wurtzite-derived magnesium germanium nitride by PBE => cell volume V 193.0 Å³, number of formula units Z 4